| formula | space group | functional | result |
|---|---|---|---|
| ordered Cd₀.₈Zn₀.₂S | P6₃mc | r²SCAN | unit cell volume 483.2 Å³; number of atoms in the cell 20 |
| YBiHf2O8 | P2 | GGA-PBEsol | volume of the conventional unit cell 153.4 Å³; number of atoms in the cell 12 |